Simulation summary

## 6H-SiC (P63mc), C vacancy, site 2b at 1/3 2/3 0.04
r²SCAN with HSE06 band edges results
unpaired-electron count n_unp at a net charge of +2: 0.00
unpaired-electron count n_unp at a net charge of +1: 1
unpaired-electron count n_unp at a net charge of 0: 0.00
unpaired-electron count n_unp at a net charge of -1: 1
unpaired-electron count n_unp at a net charge of -2: 0.00

## SrCaMgSbAs (Cmc21), O on As's site
r²SCAN+rVV10 with HSE06 band edges results
unpaired-electron count n_unp at a net charge of +1: 0.00
unpaired-electron count n_unp at a net charge of 0: 1
unpaired-electron count n_unp at a net charge of -1: 0.00